Calculated properties

compound	space group	system	method	remark	result
ordered MgSe0.25Te0.75	Cmmm, orthorhombic	-	DFT (PBEsol)	without LO-TO splitting	top zone-centre optical mode 306 cm⁻¹
Ru2PtAl4	R-3m, rhombohedral	-	hybrid DFT (HSE06)	-	formation energy from the elements -0.79 eV atom⁻¹
C6H3Br3O2	P212121, orthorhombic	-	r²SCAN+rVV10	-	electron density-of-states effective mass 1.1 m0; Nc at 300 K 2.8e+19 per cm³; energy separation to the next conduction band 0.14 eV; valence-band hole effective mass 5.5 m0; mdh* 7.9 m0; hole effective density of states (Nv) at 300 K 5.6e+20 per cm³
Y2Pd2Zn3	C2/m, monoclinic	-	DFT (r2SCAN)	-	hyperbolic bandwidth 0.00 eV; interband ε2 averaged over 800–2500 nm 43
Fe5Al2SiB2	Pm	-	DFT (r2SCAN)	-	μ_0M_s 0.049 T; Fermi-level spin polarization -11 %
tetragonal ErPO4	-	vacancy on the erbium sublattice (V_Er), growth conditions most conducive to defect formation	r²SCAN with HSE06 band edges	-	E_f(q = +1, EF = E_VBM) 6.35 eV; E_f(q = -2, EF = E_VBM) 9.05 eV; E_f(q = -3, EF = E_VBM) 11.66 eV
CoMn2Te4	C2/m, monoclinic	-	DFT (r2SCAN)	-	formation energy from the elements -0.33 eV atom⁻¹
amorphous zirconium-silicon-oxygen (16.7 at.% Zr, 16.7 at.% Si and 66.7 at.% O)	-	tungsten replacing zirconium (W_Zr)	hybrid DFT (HSE06)	this method failed its lab check; a learned potential made the glass	standard deviation of the (+2/+1) charge transition level above the VBM across sites 0.43 eV; standard deviation of the (+1/0) charge transition level above the VBM across sites 0.23 eV; standard deviation of the (0/-1) charge transition level above the VBM across sites 0.38 eV